Q: What does r2SCAN give for Ti₃Si (I4̄, #82)?
A: The mean atomic volume is 16.3 Å3/atom.